First-principles data

At the r²SCAN level, Pb2BiSbO8 (Cmmm) shows an E_form of -1.18 eV atom⁻¹.
At the SOGGA11-X level, YTlGeBr6 (P312) shows a theoretical band gap of 5.69 eV.